| Formula | Space group | Theory | Result |
|---|---|---|---|
| Au3Sb2Te2 | P-1 | r2SCAN+rVV10 | second-order elastic constant C44 27.0 GPa; second-order elastic constant C55 14.9 GPa; second-order elastic constant C66 26.4 GPa; second-order elastic constant C14 -9.9 GPa; second-order elastic constant C15 -7.2 GPa; second-order elastic constant C16 9.7 GPa |
| Ta5Ru | Cmmm | DFT (PBEsol) | volume 16.8 A^3/atom |